DFT results

compound  space group  theory  result
tetragonal MgTiPd2Bi2  I-42d, #122  r²SCAN  hole mass (in the ab plane) 0.82 m_e; hole mass (along c) 0.45 m_e
rhombohedral LiGdPo2  R-3m, #166  r2SCAN+rVV10  hole mass (in the ab plane) 1.2 m_e; hole mass (along c) 0.25 m_e
tetragonal AuGa5Te8  P-42m, #111  r2SCAN+rVV10  hole mass (in the ab plane) 0.50 m_e; hole mass (along c) 2.7 m_e
monoclinic ErP3O9  Cc, #9  r²SCAN  hole mass (at 8° from c) 4.6 m_e; hole mass (at 8° from the normal to the bc plane) 7.5 m_e; hole mass (along b) 21 m_e
monoclinic LiFe(SeO4)Cl  P2_1/m, #11  r2SCAN+U  hole mass (along a) 27 m_e
tetragonal KBaHI2  P4/nmm, #129  r2SCAN+rVV10  hole mass (in the ab plane) 3.1 m_e; hole mass (along c) 5.2 m_e
orthorhombic Ba5Ir2O10  C222_1, #20  r²SCAN  hole mass (along b) 11 m_e; hole mass (along a) 14 m_e; hole mass (along c) 31 m_e
monoclinic KCoRuCl6  C2, #5  r2SCAN+U+rVV10  hole mass (at 6° from a) 4.8 m_e; hole mass (at 6° from the normal to the ab plane) 20 m_e; hole mass (along b) 31 m_e
orthorhombic RbAgThS3  Cmcm, #63  r2SCAN+rVV10  hole mass (along a) 0.94 m_e; hole mass (along c) 2.0 m_e; hole mass (along b) 7.4 m_e
triclinic TlBa2MnCl8  P-1, #2  r2SCAN+U+rVV10  hole mass (at 3° from [110]) 0.63 m_e; hole mass (at 8° from [1−10]) 16 m_e; hole mass (at 5° from the normal to the ab plane) 49 m_e
orthorhombic Rb2AgCdBr5  Cmc2_1, #36  r2SCAN+rVV10  hole mass (along a) 1.4 m_e; hole mass (along c) 1.8 m_e
CeAuBr6  C2/m  r2SCAN+rVV10  hole mass (along c) 0.88 m_e; hole mass (along b) 1.9 m_e
NaAlH2  Pm  r²SCAN  hole mass (along b) 0.11 m_e; hole mass (along a) 2.4 m_e; hole mass (normal to the ab plane) 32 m_e
tetragonal SrAu2O4  I4_1/a, #88  r²SCAN  hole mass (in the ab plane) 5.6 m_e; hole mass (along c) 5.1 m_e
monoclinic LiPr(SO4)2  P2_1/c, #14  r²SCAN  hole mass (at 2° from c) 6.2 m_e; hole mass (along b) 10 m_e; hole mass (at 2° from the normal to the bc plane) 20 m_e
Na2CuNiF7  Imma  r2SCAN+U  hole mass (along a) 0.93 m_e; hole mass (along b) 2.7 m_e; hole mass (along c) 4.2 m_e
monoclinic C11H8BrN3O3  P2_1, #4  r2SCAN+rVV10  hole mass (at 2° from a) 7.9 m_e; hole mass (along b) 26 m_e
hexagonal Pb5(PO4)3Br  P6_3/m, #176  r²SCAN  hole mass (in the ab plane) 2.4 m_e; hole mass (along c) 1.2 m_e
Cs3CoCl7  P21/c  r2SCAN+U+rVV10  hole mass (at 8° from a) 4.8 m_e; hole mass (at 8° from the normal to the ab plane) 5.7 m_e; hole mass (along b) 6.6 m_e
trigonal Cs3BaSr2Cl9  P-3m1, #164  r2SCAN+rVV10  hole mass (in the ab plane) 3.1 m_e; hole mass (along c) 4.4 m_e
orthorhombic tellurium trioxide  Pnna, #52  r²SCAN  hole mass (along c) 1.5 m_e; hole mass (along b) 4.7 m_e; hole mass (along a) 7.9 m_e
triclinic C28H28Cl2Sn2  P-1, #2  r2SCAN+rVV10  hole mass (at 25° from [111]) 2.3 m_e; hole mass (at 8° from [11−1]) 5.1 m_e; hole mass (at 24° from a) 7.3 m_e
monoclinic CdMn5Br12  C2/m, #12  r2SCAN+U+rVV10  hole mass (along b) 1.7 m_e; hole mass (along a) 1.7 m_e
monoclinic TlAgBeF4  P2_1/m, #11  r²SCAN  hole mass (at 4° from a) 3.3 m_e; hole mass (at 4° from the normal to the ab plane) 10 m_e; hole mass (along b) 19 m_e
monoclinic Na3CmI6  C2, #5  r2SCAN+rVV10  hole mass (at 2° from the normal to the ab plane) 0.91 m_e; hole mass (at 2° from a) 2.0 m_e; hole mass (along b) 2.2 m_e
BaLaZnRuO6  I-4  r²SCAN  hole mass (in the ab plane) 5.7 m_e; hole mass (along c) 3.1 m_e
monoclinic ThP2N4  C2, #5  r²SCAN  hole mass (at 8° from [10−1]) 0.75 m_e; hole mass (at 4° from [101]) 1.9 m_e; hole mass (along b) 3.7 m_e
monoclinic TmCuW2O8  P2/c, #13  r²SCAN  hole mass (at 11° from c) 1.6 m_e; hole mass (at 11° from the normal to the bc plane) 4.1 m_e; hole mass (along b) 8.5 m_e
trigonal Cs3BaSr2Br9  P-3m1, #164  r2SCAN+rVV10  hole mass (in the ab plane) 2.3 m_e; hole mass (along c) 3.4 m_e
rhombohedral Sr9As4S15  R3m, #160  r2SCAN+rVV10  hole mass (in the ab plane) 5.8 m_e; hole mass (along c) 2.1 m_e
tetragonal K2WOCl5  I4mm, #107  r2SCAN+U+rVV10  hole mass (in the ab plane) 5.5 m_e
monoclinic Ga4GeSe7  Pc, #7  r2SCAN+rVV10  hole mass (along b) 1.3 m_e; hole mass (at 15° from a) 3.2 m_e; hole mass (at 15° from the normal to the ab plane) 5.0 m_e